Simulation summary

1. CsTl2I3 [P-3m1]: DFT (LDA) unit cell volume 251.7 Å³, number of atoms in the cell 6, volume per atom 41.94 Å³
2. TiNb2Mo3 [P4/mmm, tetragonal]: DFT (r2SCAN) unit cell volume 98.16 Å³, number of formula units Z 1
3. Nb2Ta3V [R-3m, rhombohedral]: hybrid DFT (HSE06) unit cell volume (hexagonal axes, Z = 3) 320.0 Å³
4. barium tin oxide [R-3c, rhombohedral]: rigid-ion Morse (force field) (remark: doubtful) unit cell volume (hexagonal axes) 421.2 Å³, number of formula units Z 6
5. PbNbO3 [Pm-3m, cubic]: DFT (PBE) unit cell volume 68.08 Å³, number of formula units Z 1, volume per atom 13.62 Å³
6. AuNiSn2 [P-3m1, trigonal]: DFT (PBE) unit cell volume (Z = 1) 80.90 Å³
7. Ti3Co5Al2 [P4/mmm, tetragonal]: DFT (PBEsol) unit cell volume 121.5 Å³, number of atoms in the cell 10, volume per atom 12.15 Å³
8. Hg4ZnSe5 [R3m]: HSE06+D3 unit cell volume (hexagonal axes) 807.6 Å³, number of formula units Z 3